Calculated properties

r2SCAN gives monoclinic GeO₅Y₂ in C2/c, no. 15 (evaluated at temperature T = 300 K) a cubic forces at classical thermal displacements percent of harmonic of 15, a four phonon percent of heat carrying phonons scattering of 8 and a tunnelling percent of conductivity of 17. r2SCAN predicts that monoclinic CoP₃Si₃ in P2₁, no. 4 (evaluated at temperature T = 300 K) has a cubic forces at classical thermal displacements percent of harmonic of 14, a four phonon percent of heat carrying phonons scattering of 2 and a tunnelling percent of conductivity of 1. r2SCAN predicts that tetragonal Nb₂NiRuSn₂ intermetallic in I-42d, no. 122 (evaluated at temperature T = 600 K) has a cubic forces at classical thermal displacements percent of harmonic of 17, a four phonon percent of heat carrying phonons scattering of 5 and a tunnelling percent of conductivity of 6. r2SCAN gives cubic TiMnNiAl intermetallic in F-43m, no. 216 (evaluated at temperature T = 300 K) a cubic forces at classical thermal displacements percent of harmonic of 10, a four phonon percent of heat carrying phonons scattering of 5 and a tunnelling percent of conductivity of 0.00. r2SCAN+U predicts that monoclinic chromium tin oxide (CrSnO₄) in C2/m, no. 12 (evaluated at temperature T = 600 K) has a cubic forces at classical thermal displacements percent of harmonic of 19, a four phonon percent of heat carrying phonons scattering of 7 and a tunnelling percent of conductivity of 3. r2SCAN gives GaTaO4 in Pnc2 (at 300 K) a cubic forces at classical thermal displacements percent of harmonic of 13, a four phonon percent of heat carrying phonons scattering of 5 and a tunnelling percent of conductivity of 7. r2SCAN+rVV10 gives tetragonal barium zirconium arsenide (Ba₄ZrAs₄) in P4₂/nmc, no. 137 (evaluated at temperature T = 300 K) a cubic forces at classical thermal displacements percent of harmonic of 19, a four phonon percent of heat carrying phonons scattering of 7 and a tunnelling percent of conductivity of 11. r2SCAN predicts that tetragonal tantalum germanide (Ta₃Ge) in P4₂/n, no. 86 (evaluated at temperature T = 300 K) has a cubic forces at classical thermal displacements percent of harmonic of 11, a four phonon percent of heat carrying phonons scattering of 3 and a tunnelling percent of conductivity of 3. r2SCAN+U gives monoclinic B₂Ba₂O₆V in C2/m, no. 12 (evaluated at temperature T = 600 K) a cubic forces at classical thermal displacements percent of harmonic of 20, a four phonon percent of heat carrying phonons scattering of 29 and a tunnelling percent of conductivity of 27. r2SCAN+U predicts that cubic magnesium nickel oxide (Mg₃₁NiO₃₂) in Pm-3m, no. 221 (evaluated at temperature T = 600 K) has a cubic forces at classical thermal displacements percent of harmonic of 17 and a four phonon percent of heat carrying phonons scattering of 9. r2SCAN+U predicts that monoclinic B₂MnO₄ in C2/c, no. 15 (evaluated at temperature T = 600 K) has a cubic forces at classical thermal displacements percent of harmonic of 16, a four phonon percent of heat carrying phonons scattering of 14 and a tunnelling percent of conductivity of 16. r2SCAN gives La2SiO4Se in Pbcm (at 300 K) a cubic forces at classical thermal displacements percent of harmonic of 15, a four phonon percent of heat carrying phonons scattering of 6 and a tunnelling percent of conductivity of 12. r2SCAN gives Mg2TiSiN4 in Pmn21 (at 600 K) a cubic forces at classical thermal displacements percent of harmonic of 19, a four phonon percent of heat carrying phonons scattering of 5 and a tunnelling percent of conductivity of 3. r2SCAN gives KNaZnO2 in C2/c (at 300 K) a cubic forces at classical thermal displacements percent of harmonic of 25, a four phonon percent of heat carrying phonons scattering of 29 and a tunnelling percent of conductivity of 24. r2SCAN gives monoclinic AgO₈P₂Ru in C2/m, no. 12 (evaluated at temperature T = 600 K) a cubic forces at classical thermal displacements percent of harmonic of 20, a four phonon percent of heat carrying phonons scattering of 35 and a tunnelling percent of conductivity of 32. r2SCAN predicts that orthorhombic BS₃Sm in Pna2₁, no. 33 (evaluated at temperature T = 300 K) has a cubic forces at classical thermal displacements percent of harmonic of 16, a four phonon percent of heat carrying phonons scattering of 16 and a tunnelling percent of conductivity of 12. r2SCAN+rVV10 gives Rb2ZnGeSe4 in I-42m (at 300 K) a cubic forces at classical thermal displacements percent of harmonic of 21, a four phonon percent of heat carrying phonons scattering of 11 and a tunnelling percent of conductivity of 6. r2SCAN predicts that cubic holmium copper antimonide (Ho₃Cu₃Sb₄) in I-43d, no. 220 (evaluated at temperature T = 600 K) has a cubic forces at classical thermal displacements percent of harmonic of 25, a four phonon percent of heat carrying phonons scattering of 8 and a tunnelling percent of conductivity of 18. r2SCAN predicts that triclinic CaGeO₅Zr in P-1, no. 2 (evaluated at temperature T = 600 K) has a cubic forces at classical thermal displacements percent of harmonic of 21, a four phonon percent of heat carrying phonons scattering of 19 and a tunnelling percent of conductivity of 42. r2SCAN gives LiBaBS3 in P21/c (at 300 K) a cubic forces at classical thermal displacements percent of harmonic of 19, a four phonon percent of heat carrying phonons scattering of 19 and a tunnelling percent of conductivity of 26. r2SCAN gives rhombohedral calcium hafnium nitride (CaHfN₂) in R-3m, no. 166 (evaluated at temperature T = 300 K) a cubic forces at classical thermal displacements percent of harmonic of 12, a four phonon percent of heat carrying phonons scattering of 8 and a tunnelling percent of conductivity of 1. r2SCAN gives orthorhombic NS₃Tb₃ in Pnma, no. 62 (evaluated at temperature T = 300 K) a cubic forces at classical thermal displacements percent of harmonic of 16, a four phonon percent of heat carrying phonons scattering of 7 and a tunnelling percent of conductivity of 6. r2SCAN+U predicts that cubic CsF₃Mn in Pm-3m, no. 221 (evaluated at temperature T = 300 K) has a cubic forces at classical thermal displacements percent of harmonic of 28, a four phonon percent of heat carrying phonons scattering of 11 and a tunnelling percent of conductivity of 8. r2SCAN+rVV10 gives K2SnAs2S6 in P-3 (at 600 K) a cubic forces at classical thermal displacements percent of harmonic of 27, a four phonon percent of heat carrying phonons scattering of 25 and a tunnelling percent of conductivity of 31. r2SCAN predicts that ZnO in P3m1 (at 300 K) has a cubic forces at classical thermal displacements percent of harmonic of 22, a four phonon percent of heat carrying phonons scattering of 15 and a tunnelling percent of conductivity of 2. r2SCAN gives tetragonal titanium tin oxide (TiSnO₄) in I-4m2, no. 119 (evaluated at temperature T = 300 K) a cubic forces at classical thermal displacements percent of harmonic of 13, a four phonon percent of heat carrying phonons scattering of 9 and a tunnelling percent of conductivity of 4. r2SCAN predicts that zeta-O₅V₂ (evaluated at temperature T = 600 K) has a cubic forces at classical thermal displacements percent of harmonic of 21, a four phonon percent of heat carrying phonons scattering of 23 and a tunnelling percent of conductivity of 29. r2SCAN+rVV10 predicts that inverse perovskite Ba₃OSi (evaluated at temperature T = 300 K) has a cubic forces at classical thermal displacements percent of harmonic of 20, a four phonon percent of heat carrying phonons scattering of 12 and a tunnelling percent of conductivity of 17. r2SCAN+U predicts that monoclinic CaCoO₆Si₂ in C2/c, no. 15 (evaluated at temperature T = 300 K) has a cubic forces at classical thermal displacements percent of harmonic of 14, a four phonon percent of heat carrying phonons scattering of 7 and a tunnelling percent of conductivity of 8. r2SCAN+U predicts that ZnNiF4 in P-1 (at 300 K) has a cubic forces at classical thermal displacements percent of harmonic of 20, a four phonon percent of heat carrying phonons scattering of 12 and a tunnelling percent of conductivity of 28. r2SCAN+U predicts that BiNi2FeO6 in R3 (at 600 K) has a cubic forces at classical thermal displacements percent of harmonic of 22, a four phonon percent of heat carrying phonons scattering of 6 and a tunnelling percent of conductivity of 8. r2SCAN+U predicts that brannerite-type CoO₆V₂ (evaluated at temperature T = 600 K) has a cubic forces at classical thermal displacements percent of harmonic of 21, a four phonon percent of heat carrying phonons scattering of 16 and a tunnelling percent of conductivity of 25.